Simulation summary

formula  space group  method  Cd-site bond length averaged over the 6 nearest neighbours [Å]
Cd8S5SeTe2  P2/m  DFT (r2SCAN)  2.832